First-principles data

Calculations on MgAu₂F₈ (C2/m, #12) with r²SCAN+rVV10 yield a calculated E_gap of 2.09 eV.

Calculations on KSrGeCl₅ (C2/c, #15) with hybrid DFT (HSE06) yield a calculated E_gap of 4.89 eV.